First-principles data

Task: estimate the r2SCAN with HSE06 band edges result for antisite nitrogen on the silicon sublattice in BaSi<sub>7</sub>N<sub>10</sub> [Pc] (site at 0.42 0.03 0.34, multiplicity 2, Wyckoff letter a) (remark: further charges may be stable).
Answer: emission bandwidth at 300 K for hole capture by a center of charge -2 0.85 eV